DFT results

r2SCAN+rVV10 run on Fm-3m Pt(100) on P6/mmm SrPd5(10-10), fit 3 finished: work per unit area to separate the interface into two free surfaces = 3.38 J m⁻², shortest nearest-neighbour distance across the interface = 2.47 Å, ΔΦ (Pt relative to SrPd5) = 0.445 eV
r2SCAN+rVV10 run on tetragonal ZrSiS(001) on orthorhombic Ni2Si(001), lattice match 2 finished: work per unit area to separate the interface into two free surfaces = 1.35 J m⁻², shortest nearest-neighbour distance across the interface = 2.15 Å, ΔΦ (ZrSiS relative to Ni2Si) = 0.0715 eV
r2SCAN+rVV10 run on trigonal Ge2Sb2Te5(0001) on orthorhombic GeSe(001) finished: work per unit area to separate the interface into two free surfaces = 0.26 J m⁻², shortest nearest-neighbour distance across the interface = 3.20 Å, interfacial dipole = -0.05 eV
r2SCAN+rVV10 run on R-3m RbLuO2(0001) on P42/mnm TiO2(110) finished: work per unit area to separate the interface into two free surfaces = 0.582 J m⁻², shortest nearest-neighbour distance across the interface = 3.03 Å, interfacial dipole = -3.78 eV
r2SCAN+rVV10 run on F-43m InP(110) on R-3 BaSnF6(01-12) finished: work per unit area to separate the interface into two free surfaces = 0.70 J m⁻², shortest nearest-neighbour distance across the interface = 2.09 Å, interfacial dipole = -0.53 eV
r2SCAN+rVV10 run on R-3m PtCoO2(01-12) on Pm-3m TmIn3(111) finished: work per unit area to separate the interface into two free surfaces = 2.47 J m⁻², shortest nearest-neighbour distance across the interface = 2.17 Å, ΔΦ (PtCoO2 relative to TmIn3) = 0.798 eV
r2SCAN+rVV10 run on cubic La2Hf2O7(110) on post-perovskite CaPtO3(110) finished: work per unit area to separate the interface into two free surfaces = 1.61 J m⁻², shortest nearest-neighbour distance across the interface = 2.05 Å, interfacial dipole = -0.48 eV
r2SCAN+rVV10 run on tetragonal TiAl3(112) on hexagonal Be(0001) finished: work per unit area to separate the interface into two free surfaces = 2.79 J m⁻², shortest nearest-neighbour distance across the interface = 2.33 Å, ΔΦ (TiAl3 relative to Be) = -1.14 eV
r2SCAN+rVV10 run on Im-3m Cr(100) on I-42d CuInTe2(001) (remark: this method failed a lab check: work of separation) finished: work per unit area to separate the interface into two free surfaces = 1.73 J m⁻²
r2SCAN+rVV10 run on body-centered cubic Li(110) on Cu3Au-type VIr3(100), lattice match 4 finished: work per unit area to separate the interface into two free surfaces = 3.38 J m⁻², shortest nearest-neighbour distance across the interface = 2.58 Å, ΔΦ (Li relative to VIr3) = -1.96 eV
r2SCAN+rVV10 run on orthorhombic Ti6Ge5(110) on orthorhombic NiSi(001) finished: work per unit area to separate the interface into two free surfaces = 3.66 J m⁻², shortest nearest-neighbour distance across the interface = 2.27 Å, ΔΦ (Ti6Ge5 relative to NiSi) = -0.0652 eV
r2SCAN+rVV10 run on C2/m TaAs2(20-1) on P21/c Pb2O3(10-1) (remark: this method failed a lab check: work of separation) finished: work per unit area to separate the interface into two free surfaces = 2.05 J m⁻²
r2SCAN+rVV10 run on orthorhombic RuSb2(110) on monoclinic ZrSe3(001), lattice match 2 finished: work per unit area to separate the interface into two free surfaces = 0.335 J m⁻², shortest nearest-neighbour distance across the interface = 2.88 Å, interfacial dipole = -0.752 eV
r2SCAN+rVV10 run on cubic Ar(111) on rhombohedral AgInO2(01-12), lattice match 3 finished: work per unit area to separate the interface into two free surfaces = 0.207 J m⁻², shortest nearest-neighbour distance across the interface = 3.23 Å, interfacial dipole = -0.374 eV
r2SCAN+rVV10 run on cubic NaCl(100) on α-CaF2(111) finished: work per unit area to separate the interface into two free surfaces = 0.245 J m⁻², shortest nearest-neighbour distance across the interface = 2.46 Å, interfacial dipole = 0.369 eV
r2SCAN+rVV10 run on tetragonal PbTiO3(100) on tetragonal BaTiO3(100) finished: work per unit area to separate the interface into two free surfaces = 2.63 J m⁻², shortest nearest-neighbour distance across the interface = 1.99 Å, interfacial dipole = 3.14 eV